Computed values

HfZrPt$_{2}$Sn$_{2}$ in Pm, #6 by HSE06 => theoretical bandgap 1.25 eV
TiVCN in P4/nmm by r2SCAN => theoretical bandgap 0.00 eV